DFT results

## low quartz (silicon dioxide)
non-SCC DFTB (tight binding) results
cell volume (9 atoms): 110.7 Å³
volume per atom: 12.30 Å³

## zinc-blende CdSe (space group F-43m)
B3PW91 results
cell volume V: 233.8 Å³
number of atoms in the cell: 8

## LiV3Se4 (space group P-43m)
r²SCAN results
conventional cell volume (Z = 1): 189.4 Å³

## PtTe2 (space group P-3m1)
LDA results
unit cell volume: 71.53 Å³
number of atoms in the cell: 3

## Ca2BiO2(AsO4) (space group Cmc21)
r²SCAN results
cell volume V: 586.8 Å³
number of formula units Z: 4

## AlGa₃As₄ (space group No. 156)
GFN1-xTB (tight binding) results
conventional cell volume: 187.2 Å³
number of formula units Z: 1

## LaAg₂NaP₂ (space group No. 164)
GGA-PBEsol results
volume of the conventional unit cell: 122.9 Å³
number of formula units Z: 1

## Ba2RhCd (space group P21/m)
r²SCAN results
unit cell volume (8 atoms): 274.4 Å³

## antimony oxysulfide (space group No. 11)
r2SCAN+D4 results
unit cell volume: 212.7 Å³
number of atoms in the cell: 10

## HgK₂I₄ (space group No. 4)
r2SCAN+rVV10 results
cell volume: 579.7 Å³
number of formula units Z: 2

## Cs₅F₄I (space group No. 12)
GGA-PBEsol results
cell volume V (20 atoms): 664.2 Å³

## CoNiSe₆ (space group No. 2)
r²SCAN results
volume of the conventional unit cell (Z = 1): 158.4 Å³
volume per atom: 19.80 Å³

## Y₄GeTe₃ (space group No. 65)
r2SCAN+rVV10 results
volume of the unit cell (16 atoms): 451.4 Å³

## ZnTi₄GeC₂ (space group No. 187)
PET-MAD-S 1.6 (machine-learned potential) results
volume of the unit cell: 107.1 Å³
number of atoms in the cell: 8

## Ni₃GeS₅ (space group No. 61)
r2SCAN+rVV10 results
unit cell volume (72 atoms): 1164 Å³

## Cu3Rh3S8 (space group R-3m)
r²SCAN results
unit-cell volume (hexagonal axes, Z = 3): 704.8 Å³

## CaSi2Al2 (space group P4/nmm)
r2SCAN+SOC results
unit cell volume (Z = 2): 198.9 Å³

## lithium niobate-type magnesium metatitanate
HSE06 results
conventional cell volume (hexagonal axes, Z = 6): 303.9 Å³

## Sn₂V₅Zr (space group No. 115)
GGA-PBEsol results
volume of the conventional unit cell (8 atoms): 127.1 Å³

## CaPd2In (space group Fm-3m)
r²SCAN results
unit cell volume (Z = 4): 304.3 Å³
volume per atom: 19.02 Å³

## AgCuSe2 (space group P21/c)
r²SCAN results
volume of the conventional unit cell: 164.4 Å³
number of atoms in the cell: 8

## Th3Ga4 (space group P-4m2)
GGA-PBE results
cell volume: 170.9 Å³
number of formula units Z: 1

## Rh₂ZrHf₃ (space group No. 123)
PET-MAD-S 1.6 (machine-learned potential) results
volume of the unit cell: 114.4 Å³
number of formula units Z: 1

## calcium silicofluoride (space group No. 225)
AM05 results
volume of the unit cell: 494.0 Å³
number of atoms in the cell: 32

## C₂₄H₁₂Cl₄N₄O₂S₈ (space group No. 2)
r2SCAN+D3(BJ) results
unit-cell volume (Z = 1): 684.3 Å³
volume per atom: 12.67 Å³

## calcium acetylide (space group No. 136)
BEEF-vdW results
conventional cell volume: 105.9 Å³
number of atoms in the cell: 6

## AlHf₂Si₂ (space group No. 71)
r²SCAN results
unit cell volume (10 atoms): 165.9 Å³
volume per atom: 16.59 Å³

## InGeSe (space group R-3m)
r2SCAN+rVV10 results
volume of the conventional unit cell (hexagonal axes): 490.9 Å³
number of atoms in the cell: 18

## RuC (space group P-6m2)
GGA-PBEsol results
cell volume V: 19.29 Å³
number of formula units Z: 1
volume per atom: 9.643 Å³

## WIn₆O₁₂ (space group No. 148)
HSE06 results
cell volume (hexagonal axes, 57 atoms): 699.4 Å³

## Rh₆Ir₂CaSr₃ (space group No. 160)
GGA-PBEsol results
volume of the conventional unit cell (hexagonal axes, 36 atoms): 660.5 Å³
volume per atom: 18.35 Å³

## zincblende strontia
rigid-ion Morse (force field) results
unit cell volume (Z = 4): 185.4 Å³